r2SCAN predicts that Na4B2O5 [C2/c, no. 15] has an optical permittivity ε_opt of 2.35, a lattice contribution to the static dielectric constant of 3.75, a refr. index of 1.53, a birefringence of 0.053, a below-bandgap Fresnel reflectance of 0.044 and an electronic part of the polarisability (α_el) of 9.12 Å³ per formula unit.
r2SCAN+U gives 2H-BaMnO3 [P63/mmc, no. 194] a compression modulus of 93 GPa.